First-principles data

## WS2 on Bi2Te2S
HSE06 with r2SCAN's spin-orbit shift results
calculated bandgap of WS2: 2.04 eV